La₀.₅Y₀.₅InO₃/LaInO₃ heterostructure on LaInO₃(001)
functional: a dielectric-dependent hybrid+SOC
remark: this method failed a lab check: barrier for electrons
band offset CBM(LaInO₃) − CBM(La₀.₅Y₀.₅InO₃): 0.193 eV

Al₀.₃₇₅Ga₀.₆₂₅Sb/AlSb heterostructure on GaSb(001)
functional: HSE06+SOC
band offset CBM(AlSb) − CBM(Al₀.₃₇₅Ga₀.₆₂₅Sb): 0.115 eV
band offset VBM(Al₀.₃₇₅Ga₀.₆₂₅Sb) − VBM(AlSb): 0.283 eV
calculated energy gap of Al₀.₃₇₅Ga₀.₆₂₅Sb: 1.058 eV
calculated energy gap of AlSb: 1.456 eV

YLuO₃/PbZr₀.₇₅Ti₀.₂₅O₃ heterostructure on CaZrO₃(001)
functional: a dielectric-dependent hybrid+SOC
remark: this method failed a lab check: barrier for electrons
band offset CBM(PbZr₀.₇₅Ti₀.₂₅O₃) − CBM(YLuO₃): -2.86 eV

Hg0.6875Cd0.3125S0.6875Se0.3125/Hg0.6875Mg0.3125Se on GaSb(001)
functional: HSE06+SOC
band offset CBM(Hg₀.₆₈₇₅Mg₀.₃₁₂₅Se) − CBM(Hg₀.₆₈₇₅Cd₀.₃₁₂₅S₀.₆₈₇₅Se₀.₃₁₂₅): 0.206 eV
band offset VBM(Hg₀.₆₈₇₅Cd₀.₃₁₂₅S₀.₆₈₇₅Se₀.₃₁₂₅) − VBM(Hg₀.₆₈₇₅Mg₀.₃₁₂₅Se): -0.013 eV
calculated energy gap of Hg₀.₆₈₇₅Cd₀.₃₁₂₅S₀.₆₈₇₅Se₀.₃₁₂₅: 0.514 eV
calculated energy gap of Hg₀.₆₈₇₅Mg₀.₃₁₂₅Se: 0.707 eV

GaAs/Al₀.₀₆₂₅Ga₀.₉₃₇₅As₀.₅₆₂₅Sb₀.₄₃₇₅ heterostructure on GaAs(001)
functional: HSE06+SOC
band offset CBM(Al₀.₀₆₂₅Ga₀.₉₃₇₅As₀.₅₆₂₅Sb₀.₄₃₇₅) − CBM(GaAs): 0.184 eV
band offset VBM(GaAs) − VBM(Al₀.₀₆₂₅Ga₀.₉₃₇₅As₀.₅₆₂₅Sb₀.₄₃₇₅): -0.561 eV
calculated energy gap of GaAs: 1.30 eV
calculated energy gap of Al₀.₀₆₂₅Ga₀.₉₃₇₅As₀.₅₆₂₅Sb₀.₄₃₇₅: 0.927 eV

Hg0.125Zn0.6875Cd0.1875S0.3125Se0.6875/Ge on Ge(110)
functional: HSE06+SOC
remark: this method failed a lab check: barrier for electrons
band offset CBM(Ge) − CBM(Hg₀.₁₂₅Zn₀.₆₈₇₅Cd₀.₁₈₇₅S₀.₃₁₂₅Se₀.₆₈₇₅): 0.359 eV

Si₀.₆₅₆₂₅Ge₀.₂₈₁₂₅Sn₀.₀₆₂₅/Si heterostructure on Si(001)
functional: HSE06+SOC
band offset CBM(Si) − CBM(Si₀.₆₅₆₂₅Ge₀.₂₈₁₂₅Sn₀.₀₆₂₅): -0.0757 eV
band offset VBM(Si₀.₆₅₆₂₅Ge₀.₂₈₁₂₅Sn₀.₀₆₂₅) − VBM(Si): 0.508 eV
calculated energy gap of Si₀.₆₅₆₂₅Ge₀.₂₈₁₂₅Sn₀.₀₆₂₅: 0.691 eV
calculated energy gap of Si: 1.12 eV

CdS/ZnS₀.₃₇₅Te₀.₆₂₅ heterostructure on InP(001)
functional: HSE06+SOC
band offset CBM(ZnS₀.₃₇₅Te₀.₆₂₅) − CBM(CdS): 0.908 eV
band offset VBM(CdS) − VBM(ZnS₀.₃₇₅Te₀.₆₂₅): -1.148 eV
calculated energy gap of CdS: 2.092 eV
calculated energy gap of ZnS₀.₃₇₅Te₀.₆₂₅: 1.851 eV

In₀.₀₆₂₅Ga₀.₉₃₇₅As/Al₀.₀₆₂₅Ga₀.₉₃₇₅As₀.₅₆₂₅Sb₀.₄₃₇₅ heterostructure on GaAs(001)
functional: HSE06+SOC
band offset CBM(Al₀.₀₆₂₅Ga₀.₉₃₇₅As₀.₅₆₂₅Sb₀.₄₃₇₅) − CBM(In₀.₀₆₂₅Ga₀.₉₃₇₅As): 0.266 eV
band offset VBM(In₀.₀₆₂₅Ga₀.₉₃₇₅As) − VBM(Al₀.₀₆₂₅Ga₀.₉₃₇₅As₀.₅₆₂₅Sb₀.₄₃₇₅): -0.531 eV
calculated energy gap of In₀.₀₆₂₅Ga₀.₉₃₇₅As: 1.19 eV
calculated energy gap of Al₀.₀₆₂₅Ga₀.₉₃₇₅As₀.₅₆₂₅Sb₀.₄₃₇₅: 0.927 eV

BaSn₀.₂₅Ge₀.₇₅O₃/La₀.₅Y₀.₅ScO₃ heterostructure on La₀.₅Y₀.₅ScO₃(001)
functional: a dielectric-dependent hybrid+SOC
remark: this method failed a lab check: barrier for electrons
band offset CBM(La₀.₅Y₀.₅ScO₃) − CBM(BaSn₀.₂₅Ge₀.₇₅O₃): 4.704 eV

In₀.₂₅Al₀.₇₅Sb/AlSb heterostructure on AlSb(001)
functional: HSE06+SOC
band offset CBM(AlSb) − CBM(In₀.₂₅Al₀.₇₅Sb): 0.008 eV
band offset VBM(In₀.₂₅Al₀.₇₅Sb) − VBM(AlSb): 0.185 eV
calculated energy gap of In₀.₂₅Al₀.₇₅Sb: 1.350 eV
calculated energy gap of AlSb: 1.543 eV

CaSnO3/NaSbO3 on LSAT(001)
functional: a dielectric-dependent hybrid+SOC
remark: this method failed a lab check: barrier for electrons
band offset CBM(NaSbO₃) − CBM(CaSnO₃): -1.92 eV

GaP/Al₀.₁₂₅Ga₀.₈₇₅As₀.₂₅P₀.₇₅ heterostructure on GaP(001)
functional: HSE06+SOC
band offset CBM(Al₀.₁₂₅Ga₀.₈₇₅As₀.₂₅P₀.₇₅) − CBM(GaP): -0.070 eV
band offset VBM(GaP) − VBM(Al₀.₁₂₅Ga₀.₈₇₅As₀.₂₅P₀.₇₅): -0.144 eV
calculated energy gap of GaP: 2.218 eV
calculated energy gap of Al₀.₁₂₅Ga₀.₈₇₅As₀.₂₅P₀.₇₅: 2.004 eV

AlP/Al₀.₅₆₂₅Ga₀.₄₃₇₅P heterostructure on Al₀.₅₆₂₅Ga₀.₄₃₇₅P(001)
functional: HSE06+SOC
band offset CBM(Al₀.₅₆₂₅Ga₀.₄₃₇₅P) − CBM(AlP): 0.264 eV
band offset VBM(AlP) − VBM(Al₀.₅₆₂₅Ga₀.₄₃₇₅P): -0.259 eV
calculated energy gap of AlP: 2.231 eV
calculated energy gap of Al₀.₅₆₂₅Ga₀.₄₃₇₅P: 2.235 eV

Si₀.₁₂₅Ge₀.₈₇₅/ZnSe heterostructure on Ge(110)
functional: HSE06+SOC
remark: this method failed a lab check: barrier for electrons
band offset CBM(ZnSe) − CBM(Si₀.₁₂₅Ge₀.₈₇₅): 0.062 eV

GaAs/In₀.₃₁₂₅Al₀.₆₈₇₅As heterostructure on GaAs(001)
functional: HSE06+SOC
band offset CBM(In₀.₃₁₂₅Al₀.₆₈₇₅As) − CBM(GaAs): 0.205 eV
band offset VBM(GaAs) − VBM(In₀.₃₁₂₅Al₀.₆₈₇₅As): 0.245 eV
calculated energy gap of GaAs: 1.304 eV
calculated energy gap of In₀.₃₁₂₅Al₀.₆₈₇₅As: 1.754 eV